{"formula": "tetragonal IrO2", "sg": "P42/mnm", "xc": "r2SCAN meta-GGA", "plasma energy [eV]": 3.9, "root mean square Fermi speed [×10⁶ m/s]": 0.37, "states of both spins at Fermi level [per eV per atom]": 0.47, "electron phonon coupling lambda": 0.17, "transport electron phonon coupling": 0.18, "phonon energy below which half of the transport coupling lies [meV]": 71}
{"formula": "MnNi3", "sg": "R-3m", "case": "(0001) surface, 10.1 Å film", "xc": "HSE06 hybrid DFT", "density of states within about 0.2 eV of the Fermi level [states/eV per atom]": 0.311, "spin polarisation near the Fermi level [%]": -35.47, "largest spin moment on one atom [μB]": 4.115}
{"formula": "orthorhombic In2Ga5P2As5", "sg": "Imm2", "case": "neutral V(As) center (site 5 of 5), 28-site supercell, all Δμ = 0 relative to the elemental phases", "xc": "DFT (PBEsol)", "defect formation energy [eV]": 2.67}
{"formula": "orthorhombic BaAg2SnSe4", "sg": "I222", "case": "Sn(Ba) center, growth conditions most conducive to defect formation", "xc": "r2SCAN+rVV10 with HSE06 band edges", "remark": "further charges may be stable", "formation energy with Fermi level in mid gap [eV]": 0.77}